Compound & Space group & Theory & Result \\
\hline
CdKSbBr6 & P312 & r2SCAN+rVV10 & conventional cell volume 309.2 Å³; number of formula units Z 1 \\
Cu3NiPt & R3m & PET-OMat-S (machine-learned potential) & cell volume V (hexagonal axes, 15 atoms) 189.0 Å³ \\
Mn4NiCuO8 & F-43m & DFT-PBEsol & conventional cell volume 535.7 Å³; number of atoms in the cell 56 \\
CuSrP & P6_3/mmc & PET-OMat-S (machine-learned potential) & cell volume V 125.7 Å³; number of atoms in the cell 6 \\
HgZnS2 & Pmn21 & DFT-r2SCAN & unit cell volume 179.9 Å³; number of formula units Z 2 \\
NiIn2O5 & C2/m & r2SCAN+U & volume of the unit cell 362.6 Å³; number of formula units Z 4; volume per atom 11.33 Å³ \\
Ni4Pd3Co2 & C2/m & PET-OMat-S (machine-learned potential) & unit cell volume (18 atoms) 223.7 Å³ \\
CuAl & P4/mmm & DFT-PBEsol & unit cell volume (Z = 3) 82.18 Å³ \\
AlAgPtRu & F-43m & TM & cell volume (Z = 4) 234.5 Å³ \\
BiCa4Br5 & C2/m & r2SCAN+rVV10 & unit cell volume 660.6 Å³; number of atoms in the cell 20; volume per atom 33.03 Å³ \\
In4Pt & I4_1/amd & DFT-r2SCAN & unit cell volume (20 atoms) 489.0 Å³; volume per atom 24.45 Å³ \\
1T-platinum disulphide & - & HSE06+D3 & volume of the conventional unit cell 55.50 Å³; number of formula units Z 1 \\
Na3PO2S2 & Cm & r2SCAN+rVV10 & volume of the unit cell (16 atoms) 286.2 Å³ \\
Ta2WSe6 & P-6m2 & rev-vdW-DF2 & volume of the unit cell 199.1 Å³; number of atoms in the cell 9 \\
Au9InSn2 & P2 & DFT-PBEsol & volume of the conventional unit cell (Z = 1) 219.6 Å³ \\
Bi2In3ScO4 & Amm2 & DFT (LDA) & unit cell volume 360.6 Å³; number of formula units Z 2 \\
Li4LaBi2 & P42/mnm & DFT-r2SCAN & volume of the conventional unit cell 331.7 Å³; number of formula units Z 2 \\
Mo2W2Ta & I4/mmm & MACE-MPA-0 (machine-learned potential) & cell volume 163.0 Å³; number of formula units Z 2; volume per atom 16.30 Å³ \\
MgLiBi & P4/nmm & DFT-r2SCAN & volume of the conventional unit cell 138.5 Å³; number of atoms in the cell 6 \\
MgAgCd2Te4 & Ama2 & DFT-PBEsol & volume of the conventional unit cell 1052 Å³; number of formula units Z 4 \\
BiCuSe2 & R3m & DFT-PBEsol & unit cell volume (hexagonal axes, Z = 3) 310.8 Å³ \\
AgInAu2Sn & P3m1 & SevenNet-0 (machine-learned potential) & unit-cell volume 112.6 Å³; number of formula units Z 1 \\
Ta2Te8ICl & C2 & rev-vdW-DF2 & conventional cell volume 738.7 Å³; number of atoms in the cell 24 \\
V4N5 & I4/m & DFT-r2SCAN & unit-cell volume (Z = 2) 162.0 Å³ \\
ordered Ga0.5Al0.5S & P-6m2 & rVV10 & unit cell volume 178.2 Å³; number of atoms in the cell 8 \\
Ag2Se (disilver selenide) & Pn-3m & PET-MAD-S 1.6 (machine-learned potential) & cell volume V (Z = 2) 182.4 Å³; volume per atom 30.41 Å³ \\
ZrV2Ga4 & I4/mmm & DFT-r2SCAN & unit cell volume (Z = 2) 217.3 Å³ \\
AlBaCsF6 & P3m1 & DFT-HSE06 & unit-cell volume 160.0 Å³; number of formula units Z 1 \\
Mo7Ti & Im-3m & r2SCAN+SOC & volume of the conventional unit cell (16 atoms) 249.7 Å³ \\
AlBe & P-6m2 & DFT-PBE & cell volume (Z = 1) 25.63 Å³ \\
TiNbSi2 & R-3m & DFT-PBEsol & unit cell volume (hexagonal axes, Z = 3) 194.8 Å³ \\
Co2Pd & P-3m1 & DFT-PBE & unit-cell volume (Z = 1) 37.82 Å³; volume per atom 12.61 Å³ \\